compound & space group & theory & conventional cell volume [Å³] & number of atoms in the cell \\
\hline
tantalum monohydride & P6$_{2}$22, no. 180 & r²SCAN & 61.92 & 6 \\